Na4H4ClF7 [Cm] was studied in HSE06, where its cell volume equals 398.8 Å³, its number of atoms in the cell equals 32 and its volume per atom equals 12.46 Å³.